Ag<sub>2</sub>HgSiTe<sub>3</sub>Se (Cm) by r²SCAN and r²SCAN+rVV10 → electronic part of the relative permittivity (ε<sub>el</sub>) 10.4, vibrational part of the static dielectric constant 3.99, refr. index 3.23, birefringence δ 0.547, electronic zero-frequency reflectivity R(0) 0.278, electronic polarizability 42.4 Å³ per formula unit
AgMgF4 (P21/c) by r²SCAN and HSE06 → electronic part of the relative permittivity (ε<sub>el</sub>) 2.57, vibrational part of the static dielectric constant 3.88, refr. index 1.60, birefringence δ 0.101, electronic zero-frequency reflectivity R(0) 0.053, electronic polarizability 6.14 Å³ per formula unit
La2Ag2O2TeSe (P4mm) by HSE06 → electronic part of the relative permittivity (ε<sub>el</sub>) 6.67, refr. index 2.58, birefringence δ 0.073, electronic zero-frequency reflectivity R(0) 0.195, electronic polarizability 26.5 Å³ per formula unit
YScO<sub>2</sub>Se (P2<sub>1</sub>/m) by r2SCAN → electronic part of the relative permittivity (ε<sub>el</sub>) 5.28, vibrational part of the static dielectric constant 11.9, refr. index 2.30, birefringence δ 0.162, electronic zero-frequency reflectivity R(0) 0.155, electronic polarizability 12.1 Å³ per formula unit
Ga<sub>2</sub>(SeO<sub>4</sub>)<sub>3</sub> (gallium selenate) (R-3) by HSE06 → electronic part of the relative permittivity (ε<sub>el</sub>) 2.87, refr. index 1.69, birefringence δ 0.011, electronic zero-frequency reflectivity R(0) 0.066, electronic polarizability 21.2 Å³ per formula unit
cubic zirconium vanadate (Pa-3) by r2SCAN → electronic part of the relative permittivity (ε<sub>el</sub>) 3.86, vibrational part of the static dielectric constant 13.0, refr. index 1.97, birefringence δ 0.000, electronic zero-frequency reflectivity R(0) 0.106, electronic polarizability 20.6 Å³ per formula unit
YSiS<sub>3</sub> (P2<sub>1</sub>/c) by HSE06 → electronic part of the relative permittivity (ε<sub>el</sub>) 5.97, refr. index 2.44, birefringence δ 0.028, electronic zero-frequency reflectivity R(0) 0.176, electronic polarizability 15.9 Å³ per formula unit
Sn<sub>2</sub>P<sub>2</sub>Se<sub>6</sub> (tin selenohypodiphosphate) (P2<sub>1</sub>/c) by r²SCAN and r²SCAN+rVV10 → electronic part of the relative permittivity (ε<sub>el</sub>) 9.98, vibrational part of the static dielectric constant 31.3, refr. index 3.16, birefringence δ 0.181, electronic zero-frequency reflectivity R(0) 0.269, electronic polarizability 46.2 Å³ per formula unit
CuMgP<sub>2</sub>O<sub>7</sub> (P-1) by HSE06 → electronic part of the relative permittivity (ε<sub>el</sub>) 2.87, refr. index 1.69, birefringence δ 0.084, electronic zero-frequency reflectivity R(0) 0.066, electronic polarizability 10.8 Å³ per formula unit
Lu<sub>2</sub>TiO<sub>5</sub> (C2/c) by r2SCAN (remark: has imaginary modes) → electronic part of the relative permittivity (ε<sub>el</sub>) 4.70, refr. index 2.17, birefringence δ 0.093, electronic zero-frequency reflectivity R(0) 0.136, electronic polarizability 13.2 Å³ per formula unit, frequency of the highest polar LO mode 735 1/cm
Hg3H2As2O8 (C2/c) by HSE06 → electronic part of the relative permittivity (ε<sub>el</sub>) 3.95, refr. index 1.99, birefringence δ 0.331, electronic zero-frequency reflectivity R(0) 0.109, electronic polarizability 23.6 Å³ per formula unit
KNa<sub>2</sub>BaFeTi<sub>3</sub>Si<sub>4</sub>O<sub>18</sub> (P1) by HSE06, on the structure from r²SCAN+U → electronic part of the relative permittivity (ε<sub>el</sub>) 3.22
BiScF<sub>6</sub> (R-3) by HSE06 → electronic part of the relative permittivity (ε<sub>el</sub>) 2.30, refr. index 1.52, birefringence δ 0.015, electronic zero-frequency reflectivity R(0) 0.042, electronic polarizability 10.2 Å³ per formula unit
Na<sub>2</sub>Al<sub>2</sub>O(BO<sub>3</sub>)<sub>2</sub> (P-31c) by HSE06 → electronic part of the relative permittivity (ε<sub>el</sub>) 2.34, refr. index 1.53, birefringence δ 0.079, electronic zero-frequency reflectivity R(0) 0.044, electronic polarizability 11.3 Å³ per formula unit
Sc(NH3)Br3 (P-1) by HSE06 → electronic part of the relative permittivity (ε<sub>el</sub>) 3.25, refr. index 1.80, birefringence δ 0.104, electronic zero-frequency reflectivity R(0) 0.082, electronic polarizability 15.6 Å³ per formula unit
NiScTeO6 (P42nm) by HSE06 → electronic part of the relative permittivity (ε<sub>el</sub>) 5.24, refr. index 2.29, birefringence δ 0.365, electronic zero-frequency reflectivity R(0) 0.154, electronic polarizability 13.9 Å³ per formula unit
HfZrO<sub>4</sub> (HZO) (P2<sub>1</sub>/c) by PBE0 → electronic part of the relative permittivity (ε<sub>el</sub>) 4.19, lowest optical phonon frequency at Γ 96 1/cm, top of the phonon spectrum at Γ with the LO–TO correction applied 796 1/cm
Mg<sub>2</sub>Si (magnesium silicide) (Fm-3m) by PBEsol → electronic part of the relative permittivity (ε<sub>el</sub>) 15.5 [expt.: electronic permittivity 13.3]
Cu<sub>3</sub>VO<sub>4</sub> (copper(I) vanadate) (I-42m) by r2SCAN (remark: has imaginary modes) → electronic part of the relative permittivity (ε<sub>el</sub>) 10.0, refr. index 3.17, birefringence δ 0.085, electronic zero-frequency reflectivity R(0) 0.271, electronic polarizability 16.5 Å³ per formula unit, frequency of the highest polar LO mode 754 1/cm
Ca2SiB2O7 (P-421m) by r2SCAN → electronic part of the relative permittivity (ε<sub>el</sub>) 2.99, vibrational part of the static dielectric constant 5.79, refr. index 1.73, birefringence δ 0.003, electronic zero-frequency reflectivity R(0) 0.072, electronic polarizability 11.6 Å³ per formula unit
Mg<sub>2</sub>ZnCrN<sub>4</sub> (I-42m) by r2SCAN → electronic part of the relative permittivity (ε<sub>el</sub>) 6.44, vibrational part of the static dielectric constant 7.51, refr. index 2.54, birefringence δ 0.329, electronic zero-frequency reflectivity R(0) 0.189, electronic polarizability 14.4 Å³ per formula unit
SrGaNbO<sub>5</sub> (C2/c) by r2SCAN (remark: has imaginary modes) → electronic part of the relative permittivity (ε<sub>el</sub>) 4.17, refr. index 2.04, birefringence δ 0.092, electronic zero-frequency reflectivity R(0) 0.117, electronic polarizability 13.4 Å³ per formula unit, frequency of the highest polar LO mode 801 1/cm
1T-HfS2 (P-3m1) by HSE06+D3 → electronic part of the relative permittivity (ε<sub>el</sub>) 7.39, lowest optical phonon frequency at Γ 167 1/cm, top of the phonon spectrum at Γ with the LO–TO correction applied 347 1/cm [expt.: electronic permittivity 6.2 (in the basal plane, infrared reflectivity)]
Fe<sub>6</sub>OF<sub>11</sub> (Cm) by HSE06 → electronic part of the relative permittivity (ε<sub>el</sub>) 2.66, refr. index 1.63, birefringence δ 0.082, electronic zero-frequency reflectivity R(0) 0.058, electronic polarizability 18.4 Å³ per formula unit